crystal	symmetry	functional	density of states at the Fermi level [per eV per atom]
Mg2NiRh5B2	P4/mbm	r²SCAN	0.37
rhenium hexachloride (ReCl6)	R-3	r²SCAN+rVV10	0.50
LaMg2Pd4Al	R-3m	r²SCAN	0.47
La3Hf2N6	I4/mmm	r²SCAN	0.24
CoCrSe2	Pmm2	r²SCAN+rVV10	0.29
Ti4VN4	I4/m	r²SCAN	0.35
Rh2FeGa	Fm-3m	r²SCAN	0.98
Ba2IrS	P21/m	r²SCAN+rVV10	0.23
YbAu4	I4/m	r²SCAN	0.95
La3NiBi	Pnma	r²SCAN+rVV10	0.30
CaMgPd2	P4/mmm	r²SCAN	0.30
SrAuSbSe3	P21/m	r²SCAN+rVV10	0.072
SrCo2Ga9	P6/mmm	r²SCAN	0.13
BaAg3Sn	I4mm	r²SCAN	0.36
LaCo2SnSb	P4/nmm	r²SCAN	0.74
LiLa2Pt4Si3	P-4m2	r²SCAN	0.43